First-principles data

r2SCAN meta-GGA gives TiCoRhPt (Pmmm) an energy above hull of 0.0 meV/atom, a cohesive energy of 5.81 eV/atom, a states at Fermi level of 0.42 per eV per atom, an unenhanced Sommerfeld coefficient of 3.92 mJ/(mol K²), a density of 12.21 g/cm³ and a formation energy with spin-orbit coupling of -0.677 eV/atom.